DFT results

Q: What does SevenNet-l3i5 (machine-learned potential) give for RbK2SnSb3 in Cm?
A: The volume per atom is 40.9 Å3/atom.

Task: estimate the r²SCAN result for orthorhombic BaCuSi2As3 in #62.
Answer: formation energy relative to the convex hull 2 meV atom⁻¹, atomization energy per atom 3.92 eV atom⁻¹ and density 4.94 g/cm³

Q: What does a photodiode's simulation (drift-diffusion, with HSE06's gap and AMSET on r2SCAN's bands) give for orthorhombic LaTeI in #62 (wavelength: 193, thickness: 2000, diameter: 50, bias: 3, gap: HSE06, bands: semilocal)?
A: The photodiode f_3dB is 0.36 GHz, the QE at 193 nm is 100 %, the bandwidth-efficiency product is 0.36 GHz and the photocurrent density at saturation is 22.0 A/cm².

Q: What does r2SCAN+rVV10 give for triclinic Cs2Cu2Te3 in #2?
A: The nearest-neighbour spacing d(Cu–Cu) is 2.47 Å, the dNN(Cu–Te) is 2.62 Å and the dNN(Cs–Te) is 3.63 Å.

Task: estimate the r²SCAN result for HfNiRhZn in F-43m.
Answer: absorptive part of the interband relative permittivity at 0.5 eV 41, absorptive part of the interband relative permittivity at 0.75 eV 21, absorptive part of the interband relative permittivity at 1 eV 33, absorptive part of the interband relative permittivity at 1.25 eV 20, absorptive part of the interband relative permittivity at 1.5 eV 15 and absorptive part of the interband relative permittivity at 2 eV 8.8

Q: What does r2SCAN+rVV10 give for monoclinic K2TbYSe4 in #10?
A: The dNN(Tb–Se) is 2.88 Å, the dNN(Y–Se) is 2.88 Å and the dNN(K–Se) is 3.27 Å.

Task: estimate the r²SCAN result for Bi3Sb2Se2 in C2/m.
Answer: electronic DOS in a window of about ±0.2 eV centered on the Fermi energy 0.273 states/eV per atom

Task: estimate the r2SCAN+rVV10 result for MoS2 (0001) [R3m] grown on SiO2 (101) [P4_12_12].
Answer: work of separation 0.42 J/m^2, minimum interfacial distance 1.61 Å and interfacial dipole -1.88 eV

Q: What does r²SCAN give for cubic UNi4In in #216?
A: The magnetization is 0.056 T and the spin polarization at EF is -10 %.

Task: estimate the r²SCAN result for monoclinic CrFe2SnC in #12.
Answer: plasma energy 2.44 eV, root-mean-square Fermi velocity 2.69 ×10⁵ m/s, bulk resistivity × electron mean free path 23.4 ×10⁻¹⁶ Ω m², min. plasma freq. 2.01 eV, Drude plasma energy (maximum over directions) 2.70 eV and ρ × λ (best axis) 17.8 ×10⁻¹⁶ Ω m²

Q: What does r²SCAN give for Be5Au on ZnO(0001)?
A: The interfacial energy γ is -3.75 J/m^2.

Task: estimate the r2SCAN+rVV10 result for hexagonal La3YBi5 in #193.
Answer: volume per atom 31.3 Å3/atom

Q: What does GGA-PBEsol give for tetragonal NbNiGe in #139?
A: The bulk resistivity at room temperature is 36.6 μΩ cm.

Q: What does r2SCAN with HSE06 band edges give for the point defect Y_Ba in rhombohedral Ba3W2O9 in #167 (remark: further charges may be stable)?
A: The 0–0 transition energy for hole capture starting from charge state -1 is 3.84 eV.

Q: What does r²SCAN give for monoclinic KPuP2S7 in #14?
A: The spin splitting between the valence band edges is 1.05 eV and the energy of the other spin channel's band edge above the conduction band minimum is 1.10 eV.

Task: estimate the r²SCAN result for interstitial H in Zr3NbCu8Si8 in P4/mmm.
Answer: interstitial hydrogen binding energy -1.30 eV, lattice volume expansion due to a single hydrogen interstitial 4.8 Å^3 and change in total magnetic moment of the cell on adding one H atom 0.00 Bohr magnetons

Task: estimate the r2SCAN+rVV10 result for monoclinic Mo2GeSi3 in #5.
Answer: calculated energy gap 0.00 eV

Q: What does GGA-PBEsol give for the point defect Pb_Ge (site 1 of 2) in trigonal Pd2Ge in #157 (1 in 9)?
A: The substitution energy is 1.89 eV.

Task: estimate the r2SCAN+U result for tetragonal Ra2UTiO6 in #139.
Answer: formation energy relative to the convex hull 0.0 meV atom⁻¹ and density 8.93 g/cm³

Q: What does r²SCAN give for CaSc3Fe in Pm-3m?
A: The T_Curie is 289 K, the mean-field transition temperature TMF is 353 K and the paramagnetic Curie–Weiss temperature is 353 K.

Task: estimate the r²SCAN result for Ca2Ir2Si2B in C2/m.
Answer: 5d orbital population per Ir atom (occupied states) 8.1, centroid of the occupied Ir 5d PDOS (EF = 0) -3.90 eV, 3p orbital population per Si atom (occupied states) 3.1, centroid of the occupied Si 3p PDOS (EF = 0) -3.71 eV, 2p orbital population per B atom (occupied states) 2.6 and centroid of the occupied B 2p PDOS (EF = 0) -3.74 eV

Q: What does HSE give for Cu2InGaTe2Se2 in Fmm2?
A: The calculated energy gap is 0.57 eV.

Task: estimate the r2SCAN+rVV10 result for monoclinic GaNpSn2Br8 in #10.
Answer: calculated minimum vertical gap between the valence and conduction bands 1.87 eV and calculated band-gap energy (incl. SOC) 1.62 eV

Task: estimate the r2SCAN+rVV10 result for CsInSnBr4 in I4mm.
Answer: size of the In NMR quadrupolar coupling CQ 246 MHz, highest NQR transition frequency for In 41.0 MHz, electric field gradient Vzz at Sn -2.01 ×10²¹ V/m² and electric field gradient asymmetry η at the tin nucleus 0.00

Q: What does r2SCAN+U give for MnZr2O6 in C2/m?
A: The Λ50 (r2SCAN+U phonon BTE, 300 K) is 45.8 nm and the r2SCAN+U BTE 4ph share of heat-carrying phonon scattering at T = 300 K is 2.7 %.

Task: estimate the r2SCAN with spin-orbit coupling result for tetragonal HgBeSe2 in #122.
Answer: r²SCAN valence-band split-off gap Δso 0.347 eV, VB-edge spin splitting Δv from r2SCAN 16 meV, r2SCAN k-linear spin-splitting coefficient at the VBM 0.34 eV Å, r2SCAN Rashba fraction of the VBM spin texture 0.00 % and r2SCAN share of the spin texture along one axis near the VBM 50 %

Q: What does r²SCAN give for hexagonal Sc3CoRu2Sn3 in #189?
A: The spectral position of the reflectivity minimum is 530 nm and the reflectivity at the dip is 46 %.

Q: What does r²SCAN give for orthorhombic In(SH)S in #31?
A: The stiffness matrix element C44 is 45.3 GPa, the stiffness matrix element C55 is 21.8 GPa and the stiffness matrix element C66 is 12.4 GPa.

Task: estimate the r2SCAN+U+rVV10 result for triclinic CsBaYAl2V8Si14O46 in #1.
Answer: volume per atom 18.0 Å3/atom

Q: What does r²SCAN give for monoclinic SrPt(PO4)2 in #12?
A: The stiffness matrix element C44 is 53.8 GPa, the stiffness matrix element C55 is 44.3 GPa, the stiffness matrix element C66 is 40.6 GPa, the stiffness matrix element C15 is -13.2 GPa, the stiffness matrix element C25 is -21.1 GPa and the stiffness matrix element C35 is -20.3 GPa.

Task: estimate the r2SCAN+rVV10 with HSE06 band edges result for a film of ZrO2 (101) [P4_2/nmc] on MoTe2 (0001) [P6_3/mmc].
Answer: valence band lineup (ZrO2 measured from MoTe2) -2.77 eV and conduction band lineup (ZrO2 measured from MoTe2) 1.71 eV

Q: What does r²SCAN give for the (21-31) surface of LaZn5 in P6/mmm?
A: The vacuum work function is 3.83 eV.